Computed values

Formula  Space group  Functional  Unit cell volume [Å³]  Number of formula units Z
InBSF4  F-43m, No. 216  PET-MAD-S 1.6 (machine-learned potential)  353.3  4